Simulation summary

[r2SCAN+U shifted to the HSE06 gap] BiCrF5 [#15]: principal refractive index at 589 nm (axis inclined 31° to c) = 1.64, index of refraction at 589 nm along a principal axis tilted 55° from a = 1.64, real part of the refractive index for E ∥ b at 589 nm = 1.69
[r²SCAN] KCaBiI6 [P312], +1.6% biaxial strain in the (0001) plane: lowest optical phonon frequency at Γ (imaginary shown as negative) = 19.17 cm⁻¹, mean clamped-ion dielectric constant = 3.838, directionally averaged long-wavelength refractive index = 1.959, optical birefringence (extraordinary minus ordinary) = -0.125
[LDA] MnFeZrGe2 [#119]: density of states N(E) averaged over approximately EF ± 0.2 eV = 0.701 states/eV per atom, spin polarization near EF = -33.06 %, maximum atom-resolved spin moment = 2.164 μB
[r2SCAN+rVV10] CF4 [I-43m]: mass density = 2.22 g/cc, energy relative to the most stable decomposition products = 10 meV atom⁻¹, cohesive energy per atom = 4.24 eV atom⁻¹
[r2SCAN+U and HSE06] Mg3Cr2O8 [#20] (remark: signs depend on the cell's orientation): piezoelectric constant e14 = 0.38 C m⁻², piezoelectric constant e25 = -0.38 C m⁻², piezoelectric constant e36 = -0.35 C m⁻²
[r2SCAN+rVV10 with HSE06 band edges] Fd-3m LaRh2(111) on R-3m Sr3P2O8(0001) (remark: this method failed a lab check: a barrier's change between two metals on one substrate): barrier height ΦBn = 2.48 eV, barrier height ΦBp = 5.05 eV
[HSE06] Tl3Ce3InS8 [#166]: theoretical direct gap Eg^dir = 1.29 eV
[r²SCAN] Ba3Ag2Zn2 [#71]: L* = 84, CIELAB a* (+ red, − green) = -4, b* value = 7, CIE 1976 a,b chroma = 8
[r²SCAN] BaCu2SiSeS3 [#1]: ΔE_hull = 36 meV atom⁻¹, cohesive energy per atom = 4.26 eV atom⁻¹, mass density = 4.23 g/cc
[r2SCAN+rVV10] SnO2Se2Cl8 [#15]: per-atom electron population of the occupied Se(4p) states = 2.3, VBM-referenced center of mass of the occupied Se 4p partial DOS = -4.82 eV, per-atom electron population of the occupied Cl(3p) states = 5.3, VBM-referenced center of mass of the occupied Cl 3p partial DOS = -1.41 eV
[r2SCAN+rVV10] CsNaTiBr6 [#149]: E_form = -1.57 eV atom⁻¹
[r²SCAN] TaAl(101) [#141], t_film = 10.7 Å: density of states N(E) averaged over approximately EF ± 0.2 eV = 0.615 states/eV per atom
[r²SCAN] double perovskite NaLa2OsO6, T = 600 K: a-axis lattice thermal conductivity = 1.8 W/(m K), b-axis lattice thermal conductivity = 1.6 W/(m K), c-axis phonon thermal conductivity kph = 1.8 W/(m K)
[r²SCAN] MgPd6In8 [#148]: Drude plasma frequency = 5.15 eV, √⟨v_F²⟩ = 8.52 ×10⁵ m/s, figure of merit ρ0λ = 16.8 ×10⁻¹⁶ Ω m², lowest plasma frequency ωp = 4.67 eV, maximum plasma frequency = 5.37 eV, ρλ along the most favorable axis = 16.1 ×10⁻¹⁶ Ω m²
[HSE06] high-temperature barium germanate, neutral missing oxygen atom: vacancy-induced change in total magnetic moment = 0.00 μB
[r²SCAN] PuOsB4 [#55]: total magnetic moment per atom = 0.00 μB/atom
[r2SCAN+rVV10] KNaSnS2 [#12]: hole DOS mass mdh = 5.0 mₑ, hole effective density of states (Nv) at room temperature = 2.8e+20 cm^-3, splitting of the top two valence bands = 0.07 eV
[MS-B86bl] VIr3(0001) [#194], t_film = 8.6 Å: vacuum work function = 5.38 eV
[r²SCAN] Hf3RhPd2Ga3 [#174]: ⟨ε2^inter⟩ (800–2500 nm) = 20
[mBEEF] Rb2CuMnCl6 [#164]: total magnetic moment per atom = 0.56 μB/atom
[r²SCAN] BaGa4Sb2O12 [#87]: ΔE_hull = 0.0 meV atom⁻¹, cohesive energy per atom = 4.86 eV atom⁻¹, mass density = 6.17 g/cc, formation energy with SOC = -2.088 eV atom⁻¹
[r2SCAN+rVV10] Ca4Sb2Te [#122], T = 600 K: lattice thermal conductivity κL of an individual 100 nm crystallite along the a axis = 0.81 W/(m K), b-axis κph within one 100 nm crystallite = 0.81 W/(m K), lattice thermal conductivity κL of an individual 100 nm crystallite along the c axis = 0.91 W/(m K)
[r2SCAN+rVV10] K3Sr2NpSe6 [#12]: cohesive energy per atom = 4.08 eV atom⁻¹, mass density = 4.48 g/cc
[r²SCAN] PdZrAs2(100) [#129], t_film = 9.7 Å: vacuum work function = 4.53 eV